| Crystal | Space group | Theory | Result | lab value |
|---|---|---|---|---|
| Ir6Sn5B2 | P-62m, #189 | r²SCAN | phonon entropy at 50 K 49 J/(mol K); phonon entropy at 100 K 159 J/(mol K); phonon entropy at 200 K 325 J/(mol K); phonon entropy at 298 K 438 J/(mol K); phonon entropy at 600 K 653 J/(mol K); phonon entropy at 1000 K 815 J/(mol K) | - |
| Sr2MgBi2 | Cmc21 | r2SCAN+rVV10 | phonon entropy at 50 K 45.0 J/(mol K); phonon entropy at 100 K 103.0 J/(mol K); phonon entropy at 200 K 179.0 J/(mol K); phonon entropy at 298 K 227.0 J/(mol K); phonon entropy at 600 K 312.5 J/(mol K); phonon entropy at 1000 K 376.0 J/(mol K) | - |
| BiSbTe3 | R3m, #160 | r2SCAN+rVV10 | phonon entropy at 50 K 54.5 J/(mol K); phonon entropy at 100 K 120.5 J/(mol K); phonon entropy at 200 K 201.0 J/(mol K); phonon entropy at 298 K 249.5 J/(mol K); phonon entropy at 600 K 336.0 J/(mol K); phonon entropy at 1000 K 399.5 J/(mol K) | - |
| GeAsS | Pnna, #52 | r2SCAN+rVV10 | phonon entropy at 50 K 12.3 J/(mol K); phonon entropy at 100 K 33.0 J/(mol K); phonon entropy at 200 K 68.7 J/(mol K); phonon entropy at 298 K 94.5 J/(mol K); phonon entropy at 600 K 144.0 J/(mol K); phonon entropy at 1000 K 181.5 J/(mol K) | - |
| HoCuS2 | Pnma, #62 | r²SCAN | phonon entropy at 50 K 18.0 J/(mol K); phonon entropy at 100 K 50.0 J/(mol K); phonon entropy at 200 K 101.6 J/(mol K); phonon entropy at 298 K 137.2 J/(mol K); phonon entropy at 600 K 204.0 J/(mol K); phonon entropy at 1000 K 254.4 J/(mol K) | - |
| MgGa2Te4 | P-42m | r2SCAN+rVV10 | phonon entropy at 50 K 51.1 J/(mol K); phonon entropy at 100 K 120.4 J/(mol K); phonon entropy at 200 K 219.8 J/(mol K); phonon entropy at 298 K 284.9 J/(mol K); phonon entropy at 600 K 403.9 J/(mol K); phonon entropy at 1000 K 492.1 J/(mol K) | - |
| stannite-type Cu2CdGeTe4 | - | r2SCAN+rVV10 | phonon entropy at 50 K 60.0 J/(mol K); phonon entropy at 100 K 143.2 J/(mol K); phonon entropy at 200 K 261.6 J/(mol K); phonon entropy at 298 K 336.8 J/(mol K); phonon entropy at 600 K 473.6 J/(mol K); phonon entropy at 1000 K 575.2 J/(mol K) | - |
| Cr5Si3 | I4/mcm, #140 | r²SCAN | phonon entropy at 50 K 4.0 J/(mol K); phonon entropy at 100 K 32.0 J/(mol K); phonon entropy at 200 K 108.0 J/(mol K); phonon entropy at 298 K 171.2 J/(mol K); phonon entropy at 600 K 299.2 J/(mol K); phonon entropy at 1000 K 399.2 J/(mol K) | standard entropy = 169 J/(mol K) (tetragonal, 298 K) |
| PrV2O6(IO3) | Pbcm, #57 | r²SCAN | phonon entropy at 50 K 21 J/(mol K); phonon entropy at 100 K 75 J/(mol K); phonon entropy at 200 K 183 J/(mol K); phonon entropy at 298 K 270 J/(mol K); phonon entropy at 600 K 460 J/(mol K); phonon entropy at 1000 K 616 J/(mol K) | - |
| TlClO4 | Pnma, #62 | r²SCAN | phonon entropy at 50 K 46.2 J/(mol K); phonon entropy at 100 K 89.4 J/(mol K); phonon entropy at 200 K 143.4 J/(mol K); phonon entropy at 298 K 181.2 J/(mol K); phonon entropy at 600 K 264.0 J/(mol K); phonon entropy at 1000 K 333.6 J/(mol K) | - |
| Y2Rh6BC | Fm-3m | r²SCAN | phonon entropy at 50 K 23 J/(mol K); phonon entropy at 100 K 94 J/(mol K); phonon entropy at 200 K 213 J/(mol K); phonon entropy at 298 K 297 J/(mol K); phonon entropy at 600 K 459 J/(mol K); phonon entropy at 1000 K 584 J/(mol K) | - |
| C8H10K2N2Zn | C2/c | r2SCAN+rVV10 | phonon entropy at 50 K 55 J/(mol K); phonon entropy at 100 K 150 J/(mol K); phonon entropy at 200 K 315 J/(mol K); phonon entropy at 298 K 442 J/(mol K); phonon entropy at 600 K 704 J/(mol K); phonon entropy at 1000 K 927 J/(mol K) | - |
| Y2CrVO8 | F222, #22 | r2SCAN+U | phonon entropy at 100 K 54 J/(mol K); phonon entropy at 200 K 151 J/(mol K); phonon entropy at 298 K 232 J/(mol K); phonon entropy at 600 K 407 J/(mol K); phonon entropy at 1000 K 551 J/(mol K) | - |
| Ca4RuO6 | R-3c, #167 | r²SCAN | phonon entropy at 50 K 9 J/(mol K); phonon entropy at 100 K 45 J/(mol K); phonon entropy at 200 K 140 J/(mol K); phonon entropy at 298 K 221 J/(mol K); phonon entropy at 600 K 392 J/(mol K); phonon entropy at 1000 K 527 J/(mol K) | - |
| FePt3O8 | P63mc, #186 | r²SCAN | phonon entropy at 50 K 13 J/(mol K); phonon entropy at 100 K 48 J/(mol K); phonon entropy at 200 K 128 J/(mol K); phonon entropy at 298 K 205 J/(mol K); phonon entropy at 600 K 380 J/(mol K); phonon entropy at 1000 K 524 J/(mol K) | - |
| LaV2Al20 | Fd-3m, #227 | r²SCAN | phonon entropy at 50 K 28 J/(mol K); phonon entropy at 100 K 138 J/(mol K); phonon entropy at 200 K 384 J/(mol K); phonon entropy at 298 K 577 J/(mol K); phonon entropy at 600 K 952 J/(mol K); phonon entropy at 1000 K 1240 J/(mol K) | - |
| plumboselite (Pb3O2(SeO3)) | - | r2SCAN+rVV10 | phonon entropy at 50 K 46.8 J/(mol K); phonon entropy at 100 K 108.9 J/(mol K); phonon entropy at 200 K 205.2 J/(mol K); phonon entropy at 298 K 274.5 J/(mol K); phonon entropy at 600 K 415.8 J/(mol K); phonon entropy at 1000 K 526.5 J/(mol K) | - |
| Sr4Mg6F19 | I23, #197 | r²SCAN | phonon entropy at 50 K 58 J/(mol K); phonon entropy at 100 K 206 J/(mol K); phonon entropy at 200 K 499 J/(mol K); phonon entropy at 298 K 731 J/(mol K); phonon entropy at 600 K 1195 J/(mol K); phonon entropy at 1000 K 1554 J/(mol K) | - |
| Sr3W2O9 | C2/c, #15 | r²SCAN | phonon entropy at 50 K 29 J/(mol K); phonon entropy at 100 K 98 J/(mol K); phonon entropy at 200 K 225 J/(mol K); phonon entropy at 298 K 325 J/(mol K); phonon entropy at 600 K 536 J/(mol K); phonon entropy at 1000 K 707 J/(mol K) | - |
| GaCr3VTe8 | R3m, #160 | r2SCAN+rVV10 | phonon entropy at 50 K 75 J/(mol K); phonon entropy at 100 K 202 J/(mol K); phonon entropy at 200 K 389 J/(mol K); phonon entropy at 298 K 510 J/(mol K); phonon entropy at 600 K 731 J/(mol K); phonon entropy at 1000 K 896 J/(mol K) | - |
| Y2O3 | R-3c, #167 | r²SCAN | phonon entropy at 50 K 5.0 J/(mol K); phonon entropy at 100 K 23.0 J/(mol K); phonon entropy at 200 K 66.0 J/(mol K); phonon entropy at 298 K 103.0 J/(mol K); phonon entropy at 600 K 181.0 J/(mol K); phonon entropy at 1000 K 242.5 J/(mol K) | Y2O3 (cubic, Ia-3): standard entropy = 99 J/(mol K) (298 K) |
| Sc2SeO6 | P321, #150 | r²SCAN | phonon entropy at 50 K 5.4 J/(mol K); phonon entropy at 100 K 26.1 J/(mol K); phonon entropy at 200 K 83.7 J/(mol K); phonon entropy at 298 K 139.5 J/(mol K); phonon entropy at 600 K 269.1 J/(mol K); phonon entropy at 1000 K 377.1 J/(mol K) | - |
| BaTi4O9 | Pmmn, #59 | r²SCAN | phonon entropy at 50 K 21 J/(mol K); phonon entropy at 100 K 70 J/(mol K); phonon entropy at 200 K 178 J/(mol K); phonon entropy at 298 K 272 J/(mol K); phonon entropy at 600 K 480 J/(mol K); phonon entropy at 1000 K 650 J/(mol K) | - |
| Te | R-3, #148 | r2SCAN+rVV10 | phonon entropy at 50 K 10.9 J/(mol K); phonon entropy at 100 K 23.9 J/(mol K); phonon entropy at 200 K 39.8 J/(mol K); phonon entropy at 298 K 49.5 J/(mol K); phonon entropy at 600 K 66.8 J/(mol K); phonon entropy at 1000 K 79.5 J/(mol K) | Te (hexagonal, P3121): standard entropy = 11.88 cal/(mol K) |